With PBEsol, with HSE06's band energies, we obtain for Ga₂SiTe (space group I4̄2d) an electron momentum scattering time of 50 fs, a mobility of electrons along the most favourable axis, calculated with full matrix elements of 330 cm²/(V s), an absolute value of the Seebeck coefficient S at n = 10¹⁸ cm⁻³ (n-type, same model) of 490 μV/K, a HSE06 electron DOS effective mass of 1.10 m0, a basal-plane electron mobility (tetragonal, trigonal or hexagonal crystal) of 330 cm²/(V s) and a μ(m*_DOS/m0)^(3/2) for electrons of 320 cm²/(V s).